Calculations on rhombohedral PtRu [#166] with GGA-PBEsol yield a volume of the conventional unit cell (hexagonal axes, Z = 6) of 170.5 Å³.